DFT results

MgCuP in P63/mmc was studied in PET-OMat-S (machine-learned potential), where its volume of the conventional unit cell equals 93.89 Å³ and its number of formula units Z equals 2.